TiGeTe4 [Cmc21], holes / HSE06 + SOC / Seebeck coefficient (1e+18 cm⁻³ doping, 900 K) 145 μV K⁻¹ / Seebeck coefficient (1e+19 cm⁻³ doping, 900 K) 358 μV K⁻¹ / Seebeck coefficient (1e+20 cm⁻³ doping, 900 K) 241 μV K⁻¹ / Seebeck coefficient (1e+21 cm⁻³ doping, 900 K) 94 μV K⁻¹
ScIrF6 [R-3], electrons / HSE06 + SOC / Seebeck coefficient (1e+18 cm⁻³ doping, 900 K) -823 μV K⁻¹ / Seebeck coefficient (1e+19 cm⁻³ doping, 900 K) -624 μV K⁻¹ / Seebeck coefficient (1e+20 cm⁻³ doping, 900 K) -426 μV K⁻¹ / Seebeck coefficient (1e+21 cm⁻³ doping, 900 K) -227 μV K⁻¹
ZnIn2Te2S2 [P1], hole-type charge carriers / HSE06 + SOC / Seebeck coefficient (1e+18 cm⁻³ doping, 900 K) 628 μV K⁻¹ / Seebeck coefficient (1e+19 cm⁻³ doping, 900 K) 430 μV K⁻¹ / Seebeck coefficient (1e+20 cm⁻³ doping, 900 K) 242 μV K⁻¹ / Seebeck coefficient (1e+21 cm⁻³ doping, 900 K) 99 μV K⁻¹
Li2ZnGeS4 [Pc], conduction electrons / HSE06 + SOC / Seebeck coefficient (1e+18 cm⁻³ doping, 900 K) -738 μV K⁻¹ / Seebeck coefficient (1e+19 cm⁻³ doping, 900 K) -540 μV K⁻¹ / Seebeck coefficient (1e+20 cm⁻³ doping, 900 K) -342 μV K⁻¹ / Seebeck coefficient (1e+21 cm⁻³ doping, 900 K) -145 μV K⁻¹
KPt2S3 [R-3m], holes / HSE06 + SOC / Seebeck coefficient (1e+18 cm⁻³ doping, 900 K) 774 μV K⁻¹ / Seebeck coefficient (1e+19 cm⁻³ doping, 900 K) 575 μV K⁻¹ / Seebeck coefficient (1e+20 cm⁻³ doping, 900 K) 377 μV K⁻¹ / Seebeck coefficient (1e+21 cm⁻³ doping, 900 K) 179 μV K⁻¹
Sr2MgSb2 [Cmc21], hole-type charge carriers / HSE06 + SOC / Seebeck coefficient (1e+18 cm⁻³ doping, 900 K) 608 μV K⁻¹ / Seebeck coefficient (1e+19 cm⁻³ doping, 900 K) 414 μV K⁻¹ / Seebeck coefficient (1e+20 cm⁻³ doping, 900 K) 224 μV K⁻¹ / Seebeck coefficient (1e+21 cm⁻³ doping, 900 K) 74 μV K⁻¹
Ga2Te2Se [Cc], hole-type charge carriers / r2SCAN + SOC / Seebeck coefficient (1e+18 cm⁻³ doping, 900 K) 631 μV K⁻¹ / Seebeck coefficient (1e+19 cm⁻³ doping, 900 K) 436 μV K⁻¹ / Seebeck coefficient (1e+20 cm⁻³ doping, 900 K) 251 μV K⁻¹ / Seebeck coefficient (1e+21 cm⁻³ doping, 900 K) 103 μV K⁻¹
BaGa2H2 [P-3m1], hole-type charge carriers / HSE06 + SOC / Seebeck coefficient (1e+18 cm⁻³ doping, 900 K) -29 μV K⁻¹ / Seebeck coefficient (1e+19 cm⁻³ doping, 900 K) -26 μV K⁻¹ / Seebeck coefficient (1e+20 cm⁻³ doping, 900 K) 12 μV K⁻¹ / Seebeck coefficient (1e+21 cm⁻³ doping, 900 K) 50 μV K⁻¹